Sr3Lu(BO3)3 (R-3), site: Lu2 / r2SCAN+U ΔSCF, scaled to measurement / energy of Ce³⁺'s 5d-4f emission 2.63 eV